Computed values

1. C12H10ClIN2 [P-1]: r²SCAN+rVV10 elastic constant (C11) 16.7 GPa, elastic constant (C12) 7.8 GPa, elastic constant (C13) 7.0 GPa, elastic constant (C22) 18.0 GPa, elastic constant (C23) 15.0 GPa, elastic constant (C33) 25.3 GPa
2. perovskite SrIrO3: DFT-r2SCAN elastic constant (C44) 57.1 GPa, elastic constant (C55) 90.9 GPa, elastic constant (C66) 67.3 GPa